Computed values

compound  symmetry  system  functional  result
FO₃PZn  No. 2  -  HSE  computed min. direct gap 6.33 eV; computed fundamental gap including spin–orbit effects 6.18 eV
AlBa₃Ge₃  No. 44  -  r²SCAN  lightness in the CIE L*a*b* color space 69; a* value -1; CIE b* -4; C*ab 4
Ti3Mo4  I4/mmm  -  MACE-MPA-0 (machine-learned potential)  c44 34.11 GPa; isotropic Poisson ratio (VRH) 0.358; longitudinal wave speed cL in a polycrystal 5.788 km/s; S-wave velocity of the polycrystalline material 2.722 km/s; Debye temperature from elastic constants 361.1 K
BeMgTe₂  No. 122  -  r²SCAN  Kurtz–Perry effective second-harmonic generation coefficient dKP 8.86 pm/V; d_max for E(2ω) ∥ E(ω) 12.1 pm/V; Miller's delta 0.072 pm/V
AgBaScSe₃  No. 11  Sc vacancy, at the chemical potential limit most favorable to the defect  r2SCAN+rVV10 with HSE06 band edges  formation energy for EF in the middle of the band gap 1.03 eV
K2Cu2Br5  Ima2  -  HSE  largest sphere-integrated Cu moment magnitude 0.39 μB
B₂FeRu₅Ta₂  No. 127  -  r²SCAN  enthalpy of formation -0.49 eV/atom
C₂CdMnO₆  No. 148  -  r2SCAN+U  energy separation to the next valence band of the same spin 0.02 eV